Calculated properties

| formula | symmetry | system | method | Seebeck coefficient S at T = 300 K and doping concentration 1e+18 cm⁻³ [uV/K] | Seebeck coefficient S at T = 300 K and doping concentration 1e+19 cm⁻³ [uV/K] | Seebeck coefficient S at T = 300 K and doping concentration 1e+20 cm⁻³ [uV/K] | Seebeck coefficient S at T = 300 K and doping concentration 1e+21 cm⁻³ [uV/K] |
|---|---|---|---|---|---|---|---|
| PtSnSe₄ | P2/m | p-type conduction | HSE06 + SOC | 430 | 237 | 83 | 21 |
| Ag2BeSiSe4 | I-4 | holes | HSE06 + SOC | 544 | 357 | 220 | 102 |